DFT results

GGA-PBEsol predicts that La2FeP2Se (P-6m2, #187) has a unit cell volume (6 atoms) of 178.6 Å³.
r²SCAN+U gives CoMnO3 (C2/m, #12) a cell volume of 200.8 Å³ and a number of formula units Z of 4.
GGA-PBEsol gives Lu2MoFe3 (R-3m, #166) a unit cell volume (hexagonal axes, Z = 3) of 275.2 Å³.
r²SCAN+rVV10 gives SnBr4 (P21/c, #14) a cell volume of 709.2 Å³, a number of formula units Z of 4 and a volume per atom of 35.46 Å³.
r²SCAN+rVV10 predicts that α-SnS (Pnma) has a cell volume V of 196.5 Å³ and a number of atoms in the cell of 8.
r²SCAN gives L12 Pt3Pb (Pm-3m) a unit cell volume of 68.59 Å³ and a number of atoms in the cell of 4.
GGA-PBE predicts that MgSnSeTe (P4/mmm, #123) has a cell volume V of 109.1 Å³ and a number of formula units Z of 1.
GGA-PBE gives Cu3PAs (Pmm2) a cell volume V of 84.45 Å³ and a number of atoms in the cell of 5.